TlLaSiSe4 [P2_1/m]
functional: r2SCAN+rVV10
unit cell volume: 394.5 Å³
number of atoms in the cell: 14

Mg2B [P-3m1]
functional: r2SCAN+SOC
cell volume: 94.91 Å³
number of atoms in the cell: 6

Li2GaAlO4 [Pc]
functional: r2SCAN+rVV10
unit cell volume: 164.5 Å³
number of atoms in the cell: 16

niobium mononitride [Fm-3m]
functional: RPBE
unit cell volume (8 atoms): 88.09 Å³

vacancy-ordered double perovskite cesium hexachlorotitanate
functional: DFT (r2SCAN)
unit cell volume (Z = 4): 1097 Å³

PoTeSe [P2_13]
functional: rev-vdW-DF2
unit cell volume (Z = 4): 392.6 Å³

C7H4Br2Se [P2_1/m]
functional: rVV10
cell volume V (Z = 2): 396.6 Å³

Gd3SnN [Pm-3m]
functional: DFT (r2SCAN)
volume of the conventional unit cell: 114.1 Å³
number of atoms in the cell: 5

In12C2P3N [P1]
functional: hybrid DFT (HSE06)
unit-cell volume (18 atoms): 369.1 Å³

Al3Sn [Pm-3n]
functional: DFT (PBE)
cell volume (8 atoms): 162.8 Å³
volume per atom: 20.35 Å³

Pb3Ir4O14 [R-3m]
functional: DFT (r2SCAN)
conventional cell volume (hexagonal axes, Z = 3): 782.5 Å³

GaAlPSb [Pmm2]
functional: DFT (PBE)
volume of the conventional unit cell: 102.2 Å³
number of formula units Z: 1

LaNi2BiAs [P4/nmm]
functional: DFT (r2SCAN)
unit cell volume: 195.6 Å³
number of formula units Z: 2

delta-Al3Ni2
functional: EAM (force field)
volume of the conventional unit cell (Z = 1): 78.66 Å³

Zr2ZnGe2 [C2/m]
functional: DFT (r2SCAN)
cell volume: 355.8 Å³
number of atoms in the cell: 20

Cu3AgCd2Si2S8 [C2]
functional: hybrid DFT (HSE06)
unit cell volume: 643.7 Å³
number of formula units Z: 2